Meep, on r2SCAN predicts that NiRh6Ga5 (space group Immm) has a dense-line contrast of the mask of 99.1 % and a mask ΔBF between two pitches of 7.0 nm.

Meep, on r2SCAN gives Al3RuMn (space group P4mm, No. 99) a dense-line contrast of the mask of 94.7 % and a mask ΔBF between two pitches of 5.8 nm.